Computed values

According to HSE06, Fe2Co3PdNi2 in Cmmm, No. 65 (remark: another spin order may be lower) has a magnetic moment of 13.54 μB per formula unit.

According to r2SCAN, SrNb2O6 in Pmc2_1, No. 26 has a total spin moment per formula unit of 0.00 μB.

At the r2SCAN level, YIn2Pb in P4/mmm shows a net magnetic moment of 0.00 μB per formula unit.

At the r2SCAN level, TaOs4Ir3 in P-6m2, No. 187 shows a magnetic moment of 0.00 μB per formula unit.

According to r2SCAN, V2SI2 in Fddd, No. 70 has a magnetic moment of 0.00 μB/formula unit.

At the r2SCAN level, KMn2H6 in Fm-3m, No. 225 shows a total spin moment of 9.0 μB/formula unit.

According to r2SCAN, NiFeN in P4/mmm, No. 123 (remark: the magnetic order is undecided) has a net moment of 2.9 μB/formula unit.

According to PBE, CrFeCuGa in P4mm, No. 99 has a total spin moment per formula unit of 0.00 μB.

At the r2SCAN level, Sc7Ta8N16 in R-3m shows a total spin moment of 0.00 μB/formula unit.

At the r²SCAN+rVV10 level, InSbSe in C2/m, No. 12 shows a net magnetic moment per formula unit of 0.00 μB.

According to HSE06, Er4PSb3 in Cmmm, No. 65 (remark: another spin order may be lower) has a total magnetic moment per formula unit of 12.04 μB.

According to HSE06+D3, V(OH)2 in P-3m1, No. 164 has a magnetic moment of 0.00 μB per formula unit.

According to r2SCAN, TaRu2Be in Fm-3m, No. 225 has a net moment per formula unit of 0.00 μB.

At the revPBE level, pyrophanite (MnTiO3) in R-3 (remark: in its own antiferromagnetic order) shows a total spin moment of 0.00 μB per formula unit.

According to BEEF-vdW, RbMnBi in P4/nmm, No. 129 has a total spin moment of 0.00 μB per formula unit.

According to r²SCAN+rVV10, ZnInGaS4 in I-4, No. 82 has a magnetic moment of 0.00 μB/formula unit.